With a constant relaxation time in r2SCAN with spin-orbit coupling, we obtain for RaSr2PbTe4 (Cmmm) (temperature: 600, doping: 21) a S (n-type, 10²¹ cm⁻³, 600 K, constant τ) of -78 μV/K and a CRTA Seebeck coefficient α at a p-type doping level of 10²¹ cm⁻³ and 600 K of 156 μV/K.